r2SCAN meta-GGA run on hexagonal HfPdGe [P6₃mc] finished: volume per atom = 17 Å³ per atom
r2SCAN+rVV10 run on monoclinic KYCuS₃ [P2₁/m] finished: electric field gradient (EFG) Vzz at copper nuclei = -5.57 ×10²¹ V/m², EFG asymmetry parameter η at the Cu site = 0.05, magnitude of CQ(Cu) = 29.6 MHz, frequency of the uppermost Cu NQR line = 14.8 MHz
r2SCAN with HSE06 band edges run on monoclinic CuBeGaSe₃ [Cm], H interstitial defect, in the growth that favours it most finished: formation energy (charge +1, Fermi level at VBM) = 1.49 eV, formation energy (charge -1, Fermi level at VBM) = 2.76 eV
DFT (PBEsol) run on hexagonal SrRhAs [P6₃/mmc] finished: ρ0λ within the basal plane = 8.094 10⁻¹⁶ Ω m², product of resistivity and electron mean free path along the c direction = 47.31 10⁻¹⁶ Ω m², Poisson's ratio (Hill) = 0.330, longitudinal wave velocity of the polycrystalline aggregate = 4.335 km/s, transverse elastic wave velocity in the polycrystal = 2.185 km/s, Debye temperature derived from elastic moduli = 258.3 K
r2SCAN meta-GGA run on tetragonal Cu₂CrTe₄ [I-42m] finished: mean sphere-integrated spin moment per Cr atom = 2.31 μ_B
r2SCAN+rVV10 run on Sr2CoN [P4/mmm] finished: bare conduction-electron plasma energy Ep = 1.71 eV, opaque-surface solar absorptance α_sol = 57 %, T_vis of a 10 nm film = 37 %, interband ε2 averaged over 800–2500 nm = 17
BEEF-vdW run on monoclinic Hf₄NbC₂N₃ [Cm], Cl-on-C substitution (site 1 of 2), 1 in 6 finished: DOS near EF (about ±0.4 eV) = 0.330 states/eV per atom
r2SCAN meta-GGA run on KZr3O6 [Cm] finished: calculated VBM–CBM gap = 0.0 eV
r2SCAN meta-GGA run on trirutile-type MgBi₂O₆, +1% biaxial strain in the (001) plane finished: E_strain = 1.489 meV per atom, ⟨σ∥⟩ (tension positive) = 2.146 GPa
r2SCAN+rVV10 with HSE06 band edges run on trigonal MgAl₂C₂ (0001)/cubic silicon (111) heterojunction finished: valence band lineup (MgAl₂C₂ measured from Si) = -0.259 eV, conduction band lineup (MgAl₂C₂ measured from Si) = 1.15 eV
r2SCAN meta-GGA run on luzonite Ga₀.₇₅Al₀.₂₅As, at 600 K finished: third- to second-order force ratio F3/F2 in percent at classical thermal displacements = 22, four-phonon scattering as a percentage of all scattering of heat-carrying phonons = 18, percentage of κ_lat carried by phonon coherences = 1
GW (G₀W₀@r2SCAN) run on monoclinic SnGeSSe [Pm] finished: calculated VBM–CBM gap = 0.7 eV
r2SCAN+rVV10 shifted to the HSE06 gap run on monoclinic KTc₂O₂F₉ [P2/c] finished: refractive index at 589 nm in a direction 9° from the a axis = 1.73, RI at 589 nm (along b) = 1.76, refractive index at 589 nm approximately along c* = 1.87
PET-OMAD-S (machine-learned potential) run on orthorhombic Y₂HfTi₃Ir₄ [C222], +1.6% uniaxial strain along [100] finished: lowest optical-branch frequency at the BZ center (negative for an imaginary mode) = 57.92 1/cm
DFT (PBEsol) run on monoclinic Pb₄CdTe₅ [C2/m] finished: volume per atom = 32 Å³ per atom
r2SCAN meta-GGA run on Y2NiPdC [P4/mmm] finished: bare conduction-electron plasma energy Ep = 3.93 eV, minimum unscreened plasma energy over polarizations = 3.32 eV, lowest volume plasmon energy Ep = 10.01 eV, quasi-static Q_LSPR (−ε1/ε2) at 633 nm = 0.04, opaque-surface solar absorptance α_sol = 48 %, T_vis of a 10 nm film = 33 %
r2SCAN meta-GGA run on tetragonal NbPd₄Pt₄ [I4/mmm] finished: shear modulus = 74.9 GPa, elastic modulus = 202 GPa, lateral contraction ratio ν = 0.35, volumetric mass density = 15.7 g/cm^3, bulk modulus of elasticity = 228 GPa, A^U = 0.78
r2SCAN+rVV10 shifted to the HSE06 gap run on orthorhombic BaDy₂S₄ [Pnma] (remark: 4f levels left out) finished: calculated absorption threshold measured from the band-gap energy = 0.80 eV, threshold energy for direct absorption of 10 per micrometer = 4.00 eV, optical absorption coefficient for vertical transitions at a wavelength of 589 nm = 0.00 per μm, ideal PCE at 0.5 μm absorber thickness (direct transitions only) = 2.4 %
MACE-MPA-0 (machine-learned potential) run on cubic Ca₃AlO [Pm-3m], +0.5% uniaxial strain along [110] finished: lowest optical-branch frequency at the BZ center (negative for an imaginary mode) = 124.4 1/cm
r2SCAN meta-GGA run on orthorhombic YMnSn₂ [Pbam] finished: calculated VBM–CBM gap = 0.0 eV
HSE06 hybrid DFT run on rhombohedral Cu₃VSeS₃ [R3m] finished: calculated minimum direct band gap = 2.28 eV, calculated Eg (with SOC) = 1.88 eV
SevenNet-0 (machine-learned potential) run on In4NPAs2 [P3m1], +3% biaxial strain in the (10-10) plane, other dimensions held finished: lowest optical-branch frequency at the BZ center (negative for an imaginary mode) = 29.43 1/cm
r2SCAN+rVV10 run on rhombohedral nickel(II) sulfide (02-21)/cubic zinc sulfide (110) interface finished: d_min (film–substrate) = 2.30 angstrom, interfacial dipole = 0.02 eV
MACE-MPA-0 (machine-learned potential) run on orthorhombic LaYGaSi [Amm2] (remark: without LO-TO splitting) finished: highest Γ-point phonon frequency = 252 1/cm
r2SCAN meta-GGA run on MoFe2B4 [Immm], (011) surface, ending in half a plane of Mo over Fe finished: surface energy σ = 3.0 J m-2
r2SCAN+rVV10 run on tetragonal BaSr₂La₂YTe₆ [P-4m2] finished: formation energy from the elements = -1.8 eV atom⁻¹
r2SCAN meta-GGA run on monoclinic BaP₃ [P2₁/c] finished: volume per atom = 25 Å³ per atom
MACE-MPA-0 (machine-learned potential) run on tetragonal YZn₆Sb [P4/mmm] (remark: without LO-TO splitting) finished: highest Γ-point phonon frequency = 173 1/cm
r2SCAN shifted to the HSE06 gap run on monoclinic BaSr₂(BO₃)₂ [C2/m] finished: long-wavelength refractive index = 1.72, high-frequency relative permittivity = 2.94, index of refraction n for 589 nm light = 1.73, birefringence in the long-wavelength limit = 0.059, birefringence value (Δn) at λ = 589 nm = 0.061, Abbe value = 55
r2SCAN meta-GGA run on Mg2ZrCo [P4mm] finished: shortest Zr–Co distance = 2.67 angstrom, shortest Mg–Co distance = 2.74 angstrom, nearest-neighbour Mg–Mg distance = 3.14 angstrom
r2SCAN+rVV10 run on trigonal K₃MgBiCN₂ [P3m1] finished: calculated VBM–CBM gap = 0.7 eV
r2SCAN meta-GGA run on tetragonal BaPdCm₂O₅ [P4/mbm] finished: electron density-of-states effective mass = 13 m_0, conduction band effective density of states Nc at 300 K = 1.2e+21 cm⁻³, energy separation to the next conduction band of the same spin = 0.00 eV, hole mass = 2.4 m_0, DOS effective mass m*_DOS (holes) = 4.9 m_0, effective DOS Nv (T = 300 K) = 2.7e+20 cm⁻³